Simulation summary

[r2SCAN with HSE06 band edges] 2H-silver aluminate, aluminum self-interstitial (remark: further charges may be stable): unpaired electrons (charge +3) = 0.00, unpaired electrons (charge +2) = 1, unpaired electrons (charge +1) = 0.00